First-principles data

Formula; Symmetry; Functional; Result
tetragonal Sr16ScRh7Ta8O48; I4/m; r²SCANh; unit-cell volume (160 atoms) 2000 Å³
cubic NbNi4Al; F-43m; PET-OMat-S (machine-learned potential); "unit-cell volume 298.8 Å³; number of formula units Z 4"
rock-salt terbium monoselenide; Fm-3m; r²SCAN; "unit-cell volume 191.8 Å³; number of formula units Z 4"
tetragonal Ta2Pd; I4/mcm; MS-PBEl; "unit-cell volume 205.2 Å³; number of formula units Z 4"
YThPt6; P4/mmm; r²SCAN; "unit-cell volume 143.5 Å³; number of atoms in the cell 8"
monoclinic PbS2O8; C2/m; rev-vdW-DF2; "unit-cell volume 303.4 Å³; number of formula units Z 2"
Tb2O2Te; I4/mmm; SevenNet-l3i5 (machine-learned potential); "unit-cell volume (10 atoms) 196.5 Å³; volume per atom 19.65 Å³"
triclinic Rb2PbGeCl6; P1; r²SCAN+rVV10; "unit-cell volume 305.8 Å³; number of atoms in the cell 10"
tetragonal Ga2AlP3; I-4m2; r²SCAN; unit-cell volume (Z = 2) 243.7 Å³
Hf5Te4; I4/m; PBEsol; "unit-cell volume (Z = 2) 419.9 Å³; volume per atom 23.33 Å³"
tetragonal Ta3Mo2Fe; P4/mmm; EAM (force field); unit-cell volume (Z = 1) 95.15 Å³
trigonal Ag3Cu4Al3; P3m1; r²SCAN; unit-cell volume (Z = 1) 144.1 Å³
Fe3Ge; Pm-3m; LDA; "unit-cell volume 44.19 Å³; number of atoms in the cell 4; volume per atom 11.05 Å³"
tetragonal vanadium pentoxide (V2O5); I4/mmm; CHGNet 0.3.0 (machine-learned potential); "unit-cell volume 222.9 Å³; number of formula units Z 2"
trigonal Mg3Ir2H3; P3m1; r²SCAN; "unit-cell volume 96.08 Å³; number of atoms in the cell 8"
cubic Sr2CdTeO6; Fm-3m; HSE06; "unit-cell volume 556.5 Å³; number of atoms in the cell 40; volume per atom 13.91 Å³"
orthorhombic YAuSSe; Cmm2; PBEsol; "unit-cell volume 349.4 Å³; number of formula units Z 4"
orthorhombic Cs4Ag2PBi; Amm2; PBEsol; unit-cell volume (Z = 2) 606.8 Å³
rhombohedral Al4N3P; R3m; PBEsol; "unit-cell volume (hexagonal axes) 297.6 Å³; number of atoms in the cell 24; volume per atom 12.40 Å³"
rhombohedral Co2Fe3Ni2; R3m; PBEsol; "unit-cell volume (hexagonal axes) 218.3 Å³; number of formula units Z 3"
monoclinic V2O3F4; Cc; r²SCAN+U; "unit-cell volume 541.8 Å³; number of atoms in the cell 36"
tetragonal VNi3Pt4; I4/mmm; r²SCAN; unit-cell volume (16 atoms) 213.0 Å³
Cs2ThCl6; Fm-3m; MACE-MPA-0 (machine-learned potential); unit-cell volume (36 atoms) 1396 Å³
NbAs; I41md; HSE06; "unit-cell volume 138.0 Å³; number of atoms in the cell 8"